DFT results

According to r2SCAN, C15b Ni$_{4}$MgY has a bulk modulus B of 132 GPa.

According to r2SCAN, Ti$_{3}$MgLa$_{2}$Ca$_{2}$O$_{12}$ in P1 has a bulk modulus B of 158 GPa.